DFT results

r2SCAN gives Na₃Y₃PdO₈ [R-3m, #166] an atomic volume of 13.9 A^3/atom. HSE06+D3 gives C12As4N12IF31 [P1] an atomic volume of 14.3 A^3/atom.